| Formula | Symmetry | Functional | Result | lab value |
|---|---|---|---|---|
| lanthanum copper magnesium telluride LaCuMgTe$_3$ | P2$_1$/m | r2SCAN+rVV10 | shear modulus 24.6 GPa; Young's modulus 62.9 GPa; Poisson ratio 0.28; density 6.04 g/cm³; hydrostatic bulk modulus 46.2 GPa; universal anisotropy index 0.57 | - |
| CoCN2 | P63/mmc | DFT-r2SCAN | shear modulus 39.2 GPa; Young's modulus 106 GPa; Poisson ratio 0.36; density 4.04 g/cm³; hydrostatic bulk modulus 109 GPa; universal anisotropy index 3.0 | - |
| RhSrTeO$_6$ | P312 | DFT-r2SCAN | shear modulus 46.7 GPa; Young's modulus 122 GPa; Poisson ratio 0.31; density 5.42 g/cm³; hydrostatic bulk modulus 95.1 GPa; universal anisotropy index 0.91 | - |
| MnZnSb | P21/m | DFT-r2SCAN | shear modulus 37.1 GPa; Young's modulus 91.7 GPa; Poisson ratio 0.24; density 7.09 g/cm³; hydrostatic bulk modulus 55.9 GPa; universal anisotropy index 0.33 | MnZnSb (ZrSiSe type, P4/nmm): density = 7.11 g/cm³ (refined occupancies Mn 0.889, Zn 0.942, X-ray diffraction) |
| zirconium cobalt ruthenium boride ZrCo$_2$RuB | P4/mmm | DFT-r2SCAN | shear modulus 113 GPa; Young's modulus 286 GPa; Poisson ratio 0.27; density 8.62 g/cm³; hydrostatic bulk modulus 205 GPa; universal anisotropy index 0.43 | - |
| LaMg$_3$Ag$_2$ intermetallic | P6/mmm | DFT-r2SCAN | shear modulus 22.9 GPa; Young's modulus 60.1 GPa; Poisson ratio 0.31; density 5.11 g/cm³; hydrostatic bulk modulus 52.4 GPa; universal anisotropy index 0.57 | - |
| iron zirconium telluride FeZrTe | F-43m | DFT-r2SCAN | shear modulus 81.8 GPa; Young's modulus 207 GPa; Poisson ratio 0.27; density 8.21 g/cm³; hydrostatic bulk modulus 148 GPa; universal anisotropy index 0.40 | - |
| Eu3Y(PO4)4 | Cm | DFT-r2SCAN | shear modulus 48.1 GPa; Young's modulus 129 GPa; Poisson ratio 0.34; density 5.12 g/cm³; hydrostatic bulk modulus 128 GPa; universal anisotropy index 8.3 | - |
| hafnium zirconium carbide HfZrC$_2$ | P4/mmm | DFT-r2SCAN | shear modulus 184 GPa; Young's modulus 438 GPa; Poisson ratio 0.19; density 9.54 g/cm³; hydrostatic bulk modulus 238 GPa; universal anisotropy index 0.01 | - |
| InOF | P63mc | r2SCAN+rVV10 | shear modulus 33 GPa; Young's modulus 91 GPa | - |
| erbium platinum fluoride ErPtF$_7$ | P2$_1$/c | DFT-r2SCAN | shear modulus 35.6 GPa; Young's modulus 89.7 GPa; Poisson ratio 0.26; density 6.71 g/cm³; hydrostatic bulk modulus 59.3 GPa; universal anisotropy index 2.3 | - |
| dysprosium scandium sulfide Dy$_3$Sc$_2$S$_7$ | C2/m | DFT-r2SCAN | shear modulus 46.7 GPa; Young's modulus 119 GPa; Poisson ratio 0.27; density 5.25 g/cm³; hydrostatic bulk modulus 87.7 GPa; universal anisotropy index 0.27 | - |
| lanthanum tin telluride La$_4$SnTe$_3$ | P2/c | DFT-r2SCAN | shear modulus 29 GPa; Young's modulus 73 GPa | - |
| Ba2MgMoO6 | Fm-3m | DFT-r2SCAN | shear modulus 82 GPa; Young's modulus 204 GPa | - |
| YZrRe$_2$Os$_2$ intermetallic | Cmc2$_1$ | DFT-r2SCAN | shear modulus 74 GPa; Young's modulus 201 GPa | - |
| Fe$_2$Ga$_3$ intermetallic | P-3m1 | DFT-r2SCAN | shear modulus 61 GPa; Young's modulus 153 GPa | - |
| calcium indium selenide CaIn$_2$Se$_2$ | R-3m | r2SCAN+rVV10 | shear modulus 24 GPa; Young's modulus 59 GPa | - |
| ScRhBi intermetallic | F-43m | DFT-r2SCAN | shear modulus 37.6 GPa; Young's modulus 101 GPa; Poisson ratio 0.35; density 9.00 g/cm³; hydrostatic bulk modulus 109 GPa; universal anisotropy index 0.17 | - |
| Y$_2$Zn$_{15}$Ga$_2$ intermetallic | R-3m | r2SCAN+rVV10 | shear modulus 66 GPa; Young's modulus 161 GPa | - |
| zirconium molybdenum boride Zr$_2$MoB$_2$ | P4/mbm | DFT-r2SCAN | shear modulus 129 GPa; Young's modulus 319 GPa; Poisson ratio 0.23; density 7.25 g/cm³; hydrostatic bulk modulus 199 GPa; universal anisotropy index 0.10 | - |
| ScTiAg$_4$Al$_2$ intermetallic | P4/mmm | DFT-r2SCAN | shear modulus 34.9 GPa; Young's modulus 95.2 GPa; Poisson ratio 0.36; density 7.06 g/cm³; hydrostatic bulk modulus 115 GPa; universal anisotropy index 6.7 | - |
| dysprosium nickel copper silicide DyNiCuSi$_2$ | P4/nmm | DFT-r2SCAN | shear modulus 78 GPa; Young's modulus 198 GPa | - |
| VCrAl | I4mm | DFT-r2SCAN | shear modulus 103 GPa; Young's modulus 241 GPa; Poisson ratio 0.17; density 5.14 g/cm³; hydrostatic bulk modulus 120 GPa; universal anisotropy index 0.23 | - |
| titanium silver gold carbide Ti$_4$Ag$_2$Au$_3$C$_3$ | P6$_3$/mmc | DFT-PBEsol | shear modulus 73 GPa; Young's modulus 191 GPa | - |
| KGe2V3O9 | P63/mmc | r2SCAN+U | shear modulus 51.0 GPa; Young's modulus 132 GPa; Poisson ratio 0.29; density 3.90 g/cm³; hydrostatic bulk modulus 105 GPa; universal anisotropy index 0.53 | - |
| Ti$_4$C$_2$SbSe | P-6m2 | DFT-r2SCAN | shear modulus 87.2 GPa; Young's modulus 221 GPa; Poisson ratio 0.27; density 6.09 g/cm³; hydrostatic bulk modulus 158 GPa; universal anisotropy index 0.37 | - |
| CuLaAsO | P4/nmm | DFT-r2SCAN | shear modulus 41.8 GPa; Young's modulus 107 GPa; Poisson ratio 0.29; density 6.77 g/cm³; hydrostatic bulk modulus 79.8 GPa; universal anisotropy index 0.68 | - |
| Ba$_2$Zn$_3$Sn intermetallic | Fmmm | DFT-r2SCAN | shear modulus 19.8 GPa; Young's modulus 50.0 GPa; Poisson ratio 0.26; density 5.40 g/cm³; hydrostatic bulk modulus 34.8 GPa; universal anisotropy index 0.32 | - |
| SrLa$_2$Au$_6$ intermetallic | P6/mmm | DFT-r2SCAN | shear modulus 15.0 GPa; Young's modulus 42.2 GPa; Poisson ratio 0.41; density 11.6 g/cm³; hydrostatic bulk modulus 68.3 GPa; universal anisotropy index 2.4 | - |
| AlBeHgCuTe$_4$ | I-4 | r2SCAN+rVV10 | shear modulus 24 GPa; Young's modulus 64 GPa | - |
| niobium chromium aluminum carbide NbCr$_2$AlC$_2$ | P6$_3$/mmc | DFT-r2SCAN | shear modulus 111 GPa; Young's modulus 275 GPa | - |
| Y5Mg4In | P4/mmm | DFT-r2SCAN | shear modulus 30.3 GPa; Young's modulus 74.9 GPa; Poisson ratio 0.24; density 3.98 g/cm³; hydrostatic bulk modulus 47.4 GPa; universal anisotropy index 2.1 | - |